With DFT-r2SCAN, we obtain for rhombohedral Li₃Al₃SiO₈ [R3̄m] an energy above hull of 57 meV/atom, a cohesive energy of 5.81 eV/atom and a density of 3.39 g/cm³.

With r2SCAN+rVV10, we obtain for triclinic C₁₂H₂₂N₁₀O₈ [P1̄] an energy above hull of 373 meV/atom, a cohesive energy of 4.35 eV/atom and a density of 1.65 g/cm³.